Computed values

With GGA-PBE, we obtain for SnGeSeTe (space group R3m, #160) a unit cell volume (hexagonal axes, 12 atoms) of 340.0 Å³.

With CHGNet 0.3.0 (machine-learned potential), we obtain for diiron silicide (space group P-3m1, #164) a cell volume (6 atoms) of 64.97 Å³ and a volume per atom of 10.83 Å³.

Calculations on Pb2SnSSe2 (space group Immm) with GGA-PBEsol yield a unit cell volume of 321.9 Å³ and a number of formula units Z of 2.

Calculations on TiSnO4 (space group Cmm2) with r²SCAN yield a unit cell volume (12 atoms) of 135.6 Å³ and a volume per atom of 11.30 Å³.

Calculations on InGaAl2P4 (space group P-4m2) with GGA-PBEsol yield a conventional cell volume of 172.0 Å³ and a number of atoms in the cell of 8.

With MS-B86bl, we obtain for YGa3N4 (space group Pmm2, #25) a unit cell volume (Z = 1) of 104.4 Å³.

With rev-vdW-DF2, we obtain for scandium oxyfluoride (space group Pmmn, #59) a cell volume (Z = 2) of 71.46 Å³ and a volume per atom of 11.91 Å³.

With SevenNet-l3i5 (machine-learned potential), we obtain for MnCo3Ru2 (space group Amm2, #38) a unit cell volume (Z = 2) of 142.3 Å³.

Calculations on MoCuZn2 (space group P4/mmm, #123) with HISS yield a cell volume of 54.54 Å³ and a number of atoms in the cell of 4.

Calculations on Zn5S2Se2Te (space group R3m, #160) with MACE-MPA-0 (machine-learned potential) yield a volume of the conventional unit cell (hexagonal axes) of 702.7 Å³ and a number of formula units Z of 3.

With GGA-PBEsol, we obtain for Au2CuPbS4 (space group I-42m, #121) a cell volume V (16 atoms) of 353.6 Å³.

Calculations on CsTaOBr2Cl2 (space group C2, #5) with GGA-PBEsol yield a unit cell volume of 387.2 Å³, a number of atoms in the cell of 14 and a volume per atom of 27.66 Å³.

With LDA, we obtain for In3GaPSb3 (space group Amm2, #38) a unit cell volume (16 atoms) of 480.0 Å³.

With r²SCAN+rVV10, we obtain for Sc4As3S (space group Cmmm, #65) a cell volume (Z = 2) of 313.8 Å³ and a volume per atom of 19.61 Å³.

Calculations on Pt3Cd7 (space group R3) with r²SCAN yield a volume of the unit cell (hexagonal axes) of 654.6 Å³, a number of formula units Z of 3 and a volume per atom of 21.82 Å³.

Calculations on EuCuTeF (space group P4/nmm, #129) with r²SCAN yield a unit-cell volume of 161.7 Å³ and a number of atoms in the cell of 8.

Calculations on Na4Mg3ZnAs4 (space group I-42m, #121) with GGA-PBEsol yield a unit-cell volume of 527.6 Å³ and a number of atoms in the cell of 24.

With r²SCAN+rVV10, we obtain for Ag4HfTe4 (space group I-42m, #121) a unit-cell volume of 533.5 Å³ and a number of atoms in the cell of 18.

With r²SCAN, we obtain for TbOsB2 (space group Pnma) a volume of the conventional unit cell of 200.0 Å³ and a number of formula units Z of 4.

Calculations on NaB6 (space group Pm-3m) with r²SCAN yield a unit cell volume of 71.61 Å³, a number of formula units Z of 1 and a volume per atom of 10.23 Å³.

With MACE-MPA-0+D3(BJ) (machine-learned potential), we obtain for SrYO2I (space group I4mm, #107) a unit cell volume of 222.2 Å³, a number of atoms in the cell of 10 and a volume per atom of 22.22 Å³.

With GGA-PBEsol, we obtain for Tl3InCu2Cl4Br4 (space group Amm2, #38) a unit-cell volume (Z = 2) of 715.8 Å³ and a volume per atom of 25.56 Å³.

Calculations on Hf2Ti2C3N (space group R-3m, #166) with r²SCAN yield a volume of the conventional unit cell (hexagonal axes, Z = 3) of 267.9 Å³.

With GGA-PBE, we obtain for zinc-blende MgSe (space group F-43m) a cell volume V (Z = 4) of 215.5 Å³.

With PBE+D3(BJ), we obtain for ReSeTe (space group P3m1, #156) a unit cell volume (12 atoms) of 253.9 Å³ and a volume per atom of 21.16 Å³.

Calculations on orthorhombic calcium zirconate with MS2 yield a unit cell volume of 257.6 Å³ and a number of atoms in the cell of 20.

With HSE06+D3, we obtain for H2Sb2ZrO6 (space group P-3m1) a volume of the unit cell of 176.5 Å³ and a number of formula units Z of 1.

Calculations on UCu2Si2 (space group P4/nmm) with GGA-PBEsol yield a conventional cell volume of 152.0 Å³ and a number of formula units Z of 2.

With HSE, we obtain for SrPt3B (space group P4mm, #99) a volume of the conventional unit cell (Z = 1) of 82.19 Å³.

With r²SCAN, we obtain for Na2SrSiS4 (space group I-42m, #121) a unit cell volume (16 atoms) of 375.2 Å³.

Calculations on U2O2Cl5 (space group Cmcm) with r²SCAN yield a unit cell volume of 979.9 Å³ and a number of atoms in the cell of 36.

Calculations on AuAl8 (space group I4/mmm, #139) with EAM (force field) yield a conventional cell volume of 301.3 Å³ and a number of formula units Z of 2.